At the r2SCAN with HSE06 band edges level, K replacing Ba (KBa) in layered perovskite BaLa2In2O7 (growth conditions giving the lowest defect formation energy) (remark: further charges may be stable) shows a formation energy with Fermi level in mid gap of -0.01 eV.